Calculated properties

| Formula | Space group | measured | Functional | Result |
|---|---|---|---|---|
| La3EuO4Cl4 | Pmm2 | - | r²SCAN shifted to the HSE06 gap | RI at 589 nm (along a) 2.04; index of refraction for b-polarized light (589 nm) 2.00; index of refraction along c at a wavelength of 589 nm 1.93 |
| strontium orthogermanate (Sr2GeO4) | Fddd, orthorhombic | - | r²SCAN shifted to the HSE06 gap | RI at 589 nm (along a) 1.75; index of refraction for b-polarized light (589 nm) 1.76; index of refraction along c at a wavelength of 589 nm 1.74 |
| yttrium oxyorthogermanate (Y2GeO5) | Pnma, orthorhombic | Y2GeO5 (phase not stated): refractive index = 1.848 | r²SCAN shifted to the HSE06 gap | RI at 589 nm (along a) 1.89; index of refraction for b-polarized light (589 nm) 1.90; index of refraction along c at a wavelength of 589 nm 1.90 |
| CaYAgTe3 | P21/m | - | r²SCAN+rVV10 shifted to the HSE06 gap | RI at 589 nm (5° from the c axis) 3.24; index of refraction for b-polarized light (589 nm) 3.37; refractive index at 589 nm nearly normal to the bc plane 3.43 |
| C28H28N4O2S2 | P-1, triclinic | - | r²SCAN+rVV10 shifted to the HSE06 gap | refractive index at 589 nm in a direction 25° from the a axis 1.58; RI at 589 nm (22° from the c axis) 2.10; refractive index at 589 nm for light polarized at 41° to b 2.14 |
| C35H24N2O14Rh2 | P-1, triclinic | - | r²SCAN+rVV10 shifted to the HSE06 gap | refractive index at 589 nm for light polarized at 44° to b 1.73; RI at 589 nm (38° from the c axis) 1.79; refractive index at 589 nm in a direction 6° from the a axis 2.12 |
| Ru3TiBa4O12 | R-3m, rhombohedral | - | r²SCAN shifted to the HSE06 gap | n(E ⊥ c) at 589 nm 2.17; index of refraction along c at a wavelength of 589 nm 3.32 |
| ordered Bi2Te1.5Se1.5 | Cm, monoclinic | - | r²SCAN+rVV10 shifted to the HSE06 gap | refractive index n at 589 nm for polarisation normal to (100) 5.73; index of refraction for b-polarized light (589 nm) 6.72; index of refraction along c at a wavelength of 589 nm 6.73 |